Task: estimate the r2SCAN+rVV10 result for Cs2NbCl4F2 (space group C2/m).
Answer: hole eff. mass (b direction) 33 m_e and m*<sub>h</sub>,a 46 m_e

Q: What does r2SCAN give for BiEuBa<sub>2</sub>O<sub>6</sub> (space group P-1, triclinic)?
A: The hole mass 7° off [01−1] is 1.9 m_e, the hole mass 7° off [011] is 6.0 m_e and the hole effective mass at 3° from the normal to the bc plane is 31 m_e.